Simulation summary

Ba24LaO25 (R-3m) by DFT-r2SCAN → magnetic moment per formula unit 0.00 μB